Simulation summary

Compound, Space group, System, Theory, Median free path (heat carriers) [nm], Median speed (heat carriers) [km/s], Median lifetime (heat carriers) [ps]
SiTe, Cmc21, at 300 K, r2SCAN+rVV10, 28, 2.1, 15
delafossite AgFeO2, "R-3m, no. 166", at T = 300 K, r2SCAN+U, 51, 3.9, 13
nickel palladium silicide (NiPdSi2), "P21/m, no. 11", at T = 600 K, r2SCAN, 17, 3.1, 4.6
B20 CoSi, -, at T = 600 K, r2SCAN, 12, 4.0, 3.0
Pb2Sb2O7, "Ima2, no. 46", at T = 600 K, r2SCAN, 0.93, 1.6, 0.84
magnesium gallium rhodium oxide (MgGaRhO4), "Imma, no. 74", at T = 300 K, r2SCAN, 210, 3.7, 49
magnesium gallium tin arsenide (MgGa2SnAs4), "I-42m, no. 121", at T = 600 K, r2SCAN+rVV10, 110, 2.3, 44
gallium molybdenum oxide (GaMoO4), "I41md, no. 109", at T = 600 K, r2SCAN+U, 16, 3.6, 3.8
tin selenide (SnSe2), "I-42d, no. 122", at T = 600 K, r2SCAN+rVV10, 8.5, 1.4, 5.6
AlPSe4, "I222, no. 23", at T = 600 K, r2SCAN+rVV10, 7.9, 3.2, 2.3
SbOSe, C2, at 300 K, r2SCAN+rVV10, 11, 1.7, 6.8
Ba6Re2ON6, "R-3, no. 148", at T = 300 K, r2SCAN, 23, 1.9, 10
aluminum chromium vanadium sulfide (AlCr3VS8), "R3m, no. 160", at T = 300 K, r2SCAN, 87, 3.3, 22
Ag2CdSiTe3S, "Cm, no. 8", at T = 300 K, r2SCAN+rVV10, 23, 1.4, 14
ZnCr2O4, Fd-3m, at 300 K, r2SCAN+U, 250, 3.8, 57
barium zinc vanadium oxide (BaZnV2O7), "P21/c, no. 14", at T = 300 K, r2SCAN, 1.8, 1.6, 1.3